With r2SCAN, we obtain for YB2C (#55) a stiffness coefficient c44 of 136 GPa, a stiffness coefficient c55 of 112 GPa and a stiffness coefficient c66 of 164 GPa.
With r2SCAN, we obtain for TiCuAuAl (F-43m) a stiffness coefficient c11 of 168 GPa, a stiffness coefficient c12 of 146 GPa and a stiffness coefficient c44 of 78.7 GPa.
Calculations on indium niobium oxide (InNbO4) (#30) with r2SCAN yield a stiffness coefficient c44 of 60.4 GPa, a stiffness coefficient c55 of 56.6 GPa and a stiffness coefficient c66 of 92.0 GPa.
With r2SCAN, we obtain for Ba5(AsO4)2(SO4)S (Pm) a stiffness coefficient c11 of 89.2 GPa, a stiffness coefficient c12 of 41.8 GPa, a stiffness coefficient c13 of 33.9 GPa, a stiffness coefficient c22 of 104 GPa, a stiffness coefficient c23 of 42.2 GPa and a stiffness coefficient c33 of 89.2 GPa.
With r2SCAN, we obtain for TmMoO4F (#14) a stiffness coefficient c46 of 4.7 GPa.
With r2SCAN+U, we obtain for BaCo(PO4)2 (R-3) a stiffness coefficient c11 of 177 GPa, a stiffness coefficient c12 of 36.7 GPa, a stiffness coefficient c13 of 44.7 GPa, a stiffness coefficient c33 of 74.4 GPa, a stiffness coefficient c44 of 53.2 GPa and a stiffness coefficient c14 of 19.5 GPa.
Calculations on K2Cr4O13 (Pc) with r2SCAN yield a stiffness coefficient c44 of 10.6 GPa, a stiffness coefficient c55 of 10.6 GPa, a stiffness coefficient c66 of 3.9 GPa, a stiffness coefficient c15 of -0.4 GPa, a stiffness coefficient c25 of -2.0 GPa and a stiffness coefficient c35 of -0.3 GPa.
With r2SCAN+rVV10, we obtain for barium zinc chloride (BaZnCl4) (#52) a stiffness coefficient c11 of 53.6 GPa, a stiffness coefficient c12 of 21.3 GPa, a stiffness coefficient c13 of 22.0 GPa, a stiffness coefficient c22 of 36.2 GPa, a stiffness coefficient c23 of 14.6 GPa and a stiffness coefficient c33 of 44.5 GPa.
Calculations on intermetallic LaMgCu4 (#216) with r2SCAN yield a stiffness coefficient c11 of 124 GPa, a stiffness coefficient c12 of 69.6 GPa and a stiffness coefficient c44 of 39.5 GPa.
With r2SCAN, we obtain for Ti4AsTe5 (#12) a stiffness coefficient c11 of 108 GPa, a stiffness coefficient c12 of 21.1 GPa, a stiffness coefficient c13 of 18.3 GPa, a stiffness coefficient c22 of 116 GPa, a stiffness coefficient c23 of 39.3 GPa and a stiffness coefficient c33 of 102 GPa.
Calculations on intermetallic Zr2Al3 (#83) with r2SCAN yield a stiffness coefficient c11 of 197 GPa, a stiffness coefficient c12 of 59.0 GPa, a stiffness coefficient c13 of 69.4 GPa, a stiffness coefficient c33 of 170 GPa, a stiffness coefficient c44 of 105 GPa and a stiffness coefficient c66 of 63.3 GPa.
Calculations on Sr8In2Ga (C2/m) with r2SCAN yield a stiffness coefficient c11 of 33.2 GPa, a stiffness coefficient c12 of 11.5 GPa, a stiffness coefficient c13 of 9.9 GPa, a stiffness coefficient c22 of 44.0 GPa, a stiffness coefficient c23 of 13.3 GPa and a stiffness coefficient c33 of 36.0 GPa.
Calculations on Li2Cr2O7·2H2O (#15) with r2SCAN yield a stiffness coefficient c11 of 63.0 GPa, a stiffness coefficient c12 of 27.1 GPa, a stiffness coefficient c13 of 11.5 GPa, a stiffness coefficient c22 of 67.2 GPa, a stiffness coefficient c23 of 17.1 GPa and a stiffness coefficient c33 of 46.3 GPa.
Calculations on zinc tantalum oxide (ZnTa2O6) (#44) with r2SCAN yield a stiffness coefficient c11 of 408 GPa, a stiffness coefficient c12 of 48.8 GPa, a stiffness coefficient c13 of 178 GPa, a stiffness coefficient c22 of 418 GPa, a stiffness coefficient c23 of 84.1 GPa and a stiffness coefficient c33 of 298 GPa.
Calculations on TaTe2Br6 (P-1) with r2SCAN+rVV10 yield a stiffness coefficient c11 of 19.1 GPa, a stiffness coefficient c12 of 6.9 GPa, a stiffness coefficient c13 of 11.3 GPa, a stiffness coefficient c22 of 28.7 GPa, a stiffness coefficient c23 of 11.3 GPa and a stiffness coefficient c33 of 18.8 GPa.
Calculations on CdC2O4·3H2O (P-1) with r2SCAN+rVV10 yield a stiffness coefficient c24 of -3.8 GPa, a stiffness coefficient c25 of 6.5 GPa, a stiffness coefficient c26 of -2.9 GPa, a stiffness coefficient c34 of -2.1 GPa, a stiffness coefficient c35 of 7.6 GPa and a stiffness coefficient c36 of -4.3 GPa.
Calculations on Mg2VO2(BO3) (#55) with r2SCAN+U yield a stiffness coefficient c44 of 50.5 GPa, a stiffness coefficient c55 of 71.1 GPa and a stiffness coefficient c66 of 132 GPa.
Calculations on silver tin phosphide (Ag4SnP10) (#160) with r2SCAN yield a stiffness coefficient c11 of 125 GPa, a stiffness coefficient c12 of 42.9 GPa, a stiffness coefficient c13 of 31.1 GPa, a stiffness coefficient c33 of 144 GPa, a stiffness coefficient c44 of 32.0 GPa and a stiffness coefficient c14 of 13.1 GPa.
With r2SCAN, we obtain for intermetallic La2ScAl (#11) a stiffness coefficient c46 of -3.3 GPa.
With r2SCAN, we obtain for Sr4Ca (C2/m) a stiffness coefficient c46 of 2.5 GPa.
With r2SCAN, we obtain for InGa2AlO6 (C2/c) a stiffness coefficient c46 of 17.8 GPa.
With r2SCAN, we obtain for LaZrF7 (P21) a stiffness coefficient c44 of 17.1 GPa, a stiffness coefficient c55 of 17.1 GPa, a stiffness coefficient c66 of 61.6 GPa, a stiffness coefficient c15 of 4.5 GPa, a stiffness coefficient c25 of 7.8 GPa and a stiffness coefficient c35 of -6.9 GPa.
Calculations on intermetallic La8Sn3Bi3 (#5) with r2SCAN+rVV10 yield a stiffness coefficient c46 of 0.0 GPa.
Calculations on tantalum sulfide (Ta6S) (#15) with r2SCAN yield a stiffness coefficient c11 of 320 GPa, a stiffness coefficient c12 of 166 GPa, a stiffness coefficient c13 of 156 GPa, a stiffness coefficient c22 of 272 GPa, a stiffness coefficient c23 of 137 GPa and a stiffness coefficient c33 of 340 GPa.